Calculations on Cs₂Pb₂ICl₅ in Amm2 with r2SCAN+rVV10 yield a m_e* along b of 0.12 m0, an electron effective mass along a of 1.3 m0 and an electron effective mass along [001] of 1.9 m0.